DFT results

formula  space group  functional  remark  result
Na5MnSbO6  P-31c, No. 163  DFT (r2SCAN)  another spin order may be lower  net magnetic moment 4.98 μB/formula unit
beta′-molybdenum trioxide  -  r²SCAN+U+rVV10  -  magnetic moment 0.00 μB/formula unit